Calculated properties

r2SCAN gives Ti3Mn3Ge2Si in P-62m a volume per atom of 14.8 Å3/atom.
r2SCAN predicts that rhombohedral Sc₃S₂ in R3̄c, rhombohedral has a volume per atom of 19.9 Å3/atom.
r²SCAN+rVV10 predicts that monoclinic K₃Ce₂ScSe₆ in C2/m, monoclinic has a volume per atom of 29.4 Å3/atom.
rVV10 predicts that trigonal HfSn₄S₆Se₄ in P3m1, trigonal (under biaxial strain of +1.5% in the (0001) plane) has a volume per atom of 25.1 Å3/atom.